First-principles data

Formula  Space group  Theory  Remark  Volume [A^3/atom]
Ba2Sr2ZnCd  Amm2  vdW-DF-C09  -  36.3
Hf₃Zr₃MnSb₂  P6̄2m  r2SCAN  -  21.4
AuFeI₄  I4̄  AM05  not the ground state  35.8
KLaTe₄  P4/nbm  r²SCAN+rVV10  -  35.6
BaZn₂Ga₂  I4/mmm  r2SCAN  -  22.0
Sb2O2Se  I4/mmm  r2SCAN  -  16.9
InGeS₃  P3̄1m  HSE06+D3(BJ)  -  21.5
La₆CuAuAl₆Si₄  P6̄2m  PBEsol  -  21.6
Ca₂Cu₃In  Fmmm  r2SCAN  -  21.6
Mg₃Zn₂Se₅  R3̄m  SOGGA  -  19.3
Y₃FeGa₅  P6̄2m  PBEsol  -  18.7
Li₂MgCdAs₂  P4̄m2  SCAN  -  20.0